First-principles data

Calculations on Au4Ge2Bi3 [P-1] with r²SCAN yield an average net Bader charge per Au atom of -0.60 e, an average net Bader charge per Ge atom of 0.35 e and an average net Bader charge per Bi atom of 0.57 e.
With r²SCAN, we obtain for tetragonal Ba2PdPt4Sb3 [P-4m2] an average net Bader charge per Ba atom of 1.32 e, an average net Bader charge per Pd atom of -0.20 e, an average net Bader charge per Pt atom of -0.88 e and an average net Bader charge per Sb atom of 0.36 e.
Calculations on AgZn3 [Pmm2] with r²SCAN yield an average net Bader charge per Ag atom of -0.32 e and an average net Bader charge per Zn atom of 0.11 e.
With r²SCAN, we obtain for orthorhombic YAuIn2 [Cmcm] an average net Bader charge per Y atom of 1.64 e, an average net Bader charge per Au atom of -1.44 e and an average net Bader charge per In atom of -0.10 e.
Calculations on celsian (BaAl2Si2O8) with r²SCAN yield an average net Bader charge per Ba atom of 1.70 e, an average net Bader charge per Al atom of 2.58 e, an average net Bader charge per Si atom of 3.33 e and an average net Bader charge per O atom of -1.69 e.
Calculations on tetragonal TlInSe2 with r²SCAN+rVV10 yield an average net Bader charge per Tl atom of 0.57 e, an average net Bader charge per In atom of 1.12 e and an average net Bader charge per Se atom of -0.85 e.
Calculations on tetragonal La2Pt4ZnSi3 [P-4m2] with r²SCAN yield an average net Bader charge per La atom of 1.65 e, an average net Bader charge per Pt atom of -1.42 e, an average net Bader charge per Zn atom of 0.39 e and an average net Bader charge per Si atom of 0.66 e.
With r²SCAN+rVV10, we obtain for Nd5CuBi3 [P63/mcm] an average net Bader charge per Nd atom of 1.18 e, an average net Bader charge per Cu atom of -1.10 e and an average net Bader charge per Bi atom of -1.61 e.
With r²SCAN, we obtain for hexagonal CeCoSnH2 [P63/mmc] an average net Bader charge per Ce atom of 1.61 e, an average net Bader charge per Co atom of -0.33 e, an average net Bader charge per Sn atom of -0.34 e and an average net Bader charge per H atom of -0.47 e.
Calculations on MoIrZn [P4mm] with r²SCAN yield an average net Bader charge per Mo atom of 0.75 e, an average net Bader charge per Ir atom of -0.83 e and an average net Bader charge per Zn atom of 0.08 e.
With r²SCAN, we obtain for rhombohedral Ta2GaC [R-3m] an average net Bader charge per Ta atom of 1.37 e, an average net Bader charge per Ga atom of -0.71 e and an average net Bader charge per C atom of -2.03 e.
Calculations on cubic TiFe4Rh [F-43m] with r²SCAN yield an average net Bader charge per Ti atom of 1.45 e, an average net Bader charge per Fe atom of -0.15 e and an average net Bader charge per Rh atom of -0.85 e.
With r²SCAN, we obtain for orthorhombic Y4Co3Ni [Pmm2] an average net Bader charge per Y atom of 1.49 e, an average net Bader charge per Co atom of -1.46 e and an average net Bader charge per Ni atom of -1.56 e.
With r²SCAN, we obtain for monoclinic ScHfPd4 [C2/m] an average net Bader charge per Sc atom of 1.64 e, an average net Bader charge per Hf atom of 1.76 e and an average net Bader charge per Pd atom of -0.85 e.
With r²SCAN, we obtain for orthorhombic Mn3Fe5 [Pmm2] an average net Bader charge per Mn atom of 0.18 e and an average net Bader charge per Fe atom of -0.11 e.
Calculations on tetragonal La2TiPt4Ga3 [P-4m2] with r²SCAN yield an average net Bader charge per La atom of 1.62 e, an average net Bader charge per Ti atom of 1.37 e, an average net Bader charge per Pt atom of -1.42 e and an average net Bader charge per Ga atom of 0.36 e.